Simulation summary

formula & symmetry & system & functional & result \\
\hline
rhodium palladium arsenide RhPd$_{3}$As$_{2}$ & Ibam & - & r²SCAN & d$_{NN}$(Pd–As) 2.40 angstrom; d$_{NN}$(Rh–As) 2.44 angstrom \\
alpha-boron & R$\bar{3}$m & - & r²SCAN & elastic stiffness C11 464 GPa; elastic stiffness C12 111 GPa; elastic stiffness C13 40.3 GPa; elastic stiffness C33 630 GPa; elastic stiffness C44 222 GPa; elastic stiffness C14 27.6 GPa \\
La3Pd4Zn4 & Immm & - & r²SCAN & unscreened plasma frequency 3.62 eV; rms Fermi velocity ⟨v_F²⟩^(1/2) 4.61 ×10⁵ m/s; ρ$_{0λ}$ product 18.1 ×10⁻¹⁶ Ω m²; minimum plasma energy ħω_p 2.91 eV; maximum plasma frequency 4.37 eV; ρ$_{0λ}$ along the best axis 12.9 ×10⁻¹⁶ Ω m² \\
indium chromium fluoride InCrF$_{4}$ & C2/c & at a temperature of 300 K & r2SCAN+U & lattice thermal conductivity (k$_{L}$) 1.6 W m-1 K-1; lattice thermal conductivity without isotope scattering 1.6 W m-1 K-1; lattice thermal conductivity including grain-boundary scattering (100 nm grains) 1.5 W m-1 K-1; lattice thermal diffusivity (D$_{lat}$) 0.64 mm²/s; C$_{V}$ 2.48 MJ/(m³ K); heat-capacity-weighted anharmonic linewidth-to-frequency ratio in percent 6.6 \\